DFT results

## SrPuF5 (C2/c)
r2SCAN+U results
net moment: 0.00 μB/atom

## MgRb4Cl6 (R-3c)
r2SCAN+rVV10 results
net moment: 0.00 μB/atom

## SbSi3Te6 (R-3)
HSE06+D3 results
net moment: 0.00 μB/atom

## alpha-Ta2C (P-3m1)
r2SCAN meta-GGA results
net moment: 0.00 μB/atom

## Ba2BiCu3O6 (P4/mmm)
r2SCAN+U results
net moment: 0.00 μB/atom

## nickel phosphorus triselenide (C2/m)
r2SCAN+rVV10 results
net moment: 0.00 μB/atom

## WCrF6 (R-3)
GGA-PBEsol results
net moment: 0.01 μB/atom

## MoLi2NaO4 (I-42m)
r2SCAN-L results
net moment: 0.12 μB/atom

## RhLi4O4 (P-1)
r2SCAN meta-GGA results
net moment: 0.11 μB/atom

## Fe4TiMg (F-43m)
GGA-PBEsol results
remark: doubtful
net moment: 0.87 μB/atom

## Rh5CoCr6 (Immm)
r2SCAN meta-GGA results
net moment: 0.00 μB/atom

## GeIrF8 (P3_121)
r2SCAN+rVV10 results
remark: the magnetic order is undecided
net moment: 0.03 μB/atom

## melilite-type ZnSr2Ge2O7
r2SCAN meta-GGA results
net moment: 0.00 μB/atom

## Bi2Ba2RbO7 (I4mm)
r2SCAN meta-GGA results
net moment: 0.00 μB/atom

## Rb2Se2 (P-62m)
r2SCAN meta-GGA results
net moment: 0.00 μB/atom

## Rb4MgCr3Cl12 (Im-3)
r2SCAN+rVV10 results
net moment: 0.60 μB/atom